{"compound": "V5WO15", "space_group": "Cm", "method": "SCAN", "remark": "the magnetic order is undecided", "net magnetic moment per f.u. [μB]": 1.00}
{"compound": "U2N2Te", "space_group": "P-3m1", "method": "DFT-r2SCAN", "net magnetic moment per f.u. [μB]": 0.00}
{"compound": "Fe4SrC3", "space_group": "P4/mmm", "method": "DFT-PBEsol", "remark": "the magnetic order is undecided", "net magnetic moment per f.u. [μB]": 0.00}
{"compound": "VCl3", "space_group": "C2/c", "method": "r2SCAN+U+rVV10", "net magnetic moment per f.u. [μB]": 0.00}
{"compound": "AuCl2", "space_group": "P-1", "method": "r2SCAN+D4", "net magnetic moment per f.u. [μB]": 0.00}
{"compound": "PbBr2", "space_group": "Pnnm", "method": "optB86b-vdW", "net magnetic moment per f.u. [μB]": 0.00}
{"compound": "quadruple perovskite V4Cu3LaO12", "method": "DFT-r2SCAN", "net magnetic moment per f.u. [μB]": 2.0}
{"compound": "Co2MnY3", "space_group": "I41/amd", "method": "DFT-PBE", "net magnetic moment per f.u. [μB]": 0.01}
{"compound": "Au2K3", "space_group": "P42/mnm", "method": "DFT-r2SCAN", "net magnetic moment per f.u. [μB]": 0.00}
{"compound": "Y4C3", "space_group": "I-43d", "method": "DFT-r2SCAN", "net magnetic moment per f.u. [μB]": 0.00}
{"compound": "Sb4Se3S3", "space_group": "P21/m", "method": "r2SCAN+rVV10", "net magnetic moment per f.u. [μB]": 0.00}
{"compound": "VCrCoCaSe6", "space_group": "P1", "method": "DFT-r2SCAN", "remark": "the magnetic order is undecided", "net magnetic moment per f.u. [μB]": 6.0}
{"compound": "ScCuBa2O4", "space_group": "P4/mmm", "method": "r2SCAN0", "net magnetic moment per f.u. [μB]": 0.00}
{"compound": "Ni2Mn2SiSb", "space_group": "I-42d", "method": "DFT-r2SCAN", "net magnetic moment per f.u. [μB]": 7.27}
{"compound": "Cu3DyS3", "space_group": "R-3", "method": "DFT-r2SCAN", "remark": "4f moments left out", "net magnetic moment per f.u. [μB]": 0.00}
{"compound": "VBa2O4", "space_group": "P21/c", "method": "DFT-r2SCAN", "remark": "the magnetic order is undecided", "net magnetic moment per f.u. [μB]": 1.00}
{"compound": "Mn2Rb2Cs2O5", "space_group": "C2/c", "method": "PBE+U", "remark": "another spin order may be lower", "net magnetic moment per f.u. [μB]": 8.00}
{"compound": "uzonite (As4S5)", "method": "r2SCAN+rVV10", "net magnetic moment per f.u. [μB]": 0.00}
{"compound": "CoO", "space_group": "P63mc", "method": "DFT-HSE06", "remark": "not the ground state", "net magnetic moment per f.u. [μB]": 3.00}
{"compound": "Ni3PtFe4", "space_group": "R3m", "method": "DFT-PBEsol", "remark": "another spin order may be lower", "net magnetic moment per f.u. [μB]": 12.59}
{"compound": "MnCrMoV", "space_group": "F-43m", "method": "DFT-r2SCAN", "net magnetic moment per f.u. [μB]": 0.4}
{"compound": "Fe4Mn3CrTi3Zr", "space_group": "R3m", "method": "DFT-r2SCAN", "net magnetic moment per f.u. [μB]": 10.40}
{"compound": "NbFeO4", "space_group": "F222", "method": "DFT-PBEsol", "net magnetic moment per f.u. [μB]": 0.00}
{"compound": "Ga8NiHf2", "space_group": "P4/mmm", "method": "DFT-PBE", "net magnetic moment per f.u. [μB]": 0.00}